DFT results

crystal, symmetry, method, calculated band gap [eV]
VNb2TiN4, P3m1, TM, 0.00
orthorhombic SnY6S4, #63, r2SCAN, 0.00
rhombohedral BiCsSeS, #160, HSE06, 1.80
CaSc2In3, P2/m, HSE06, 0.00
rhombohedral CdCa2SrO4, #166, HSE06, 4.01
La2YScS4, P2/m, HSE06, 0.00
Sr2Pt2Au, Immm, r2SCAN, 0.00
Ca3Ni7SiGe, R3m, HSE06, 0.00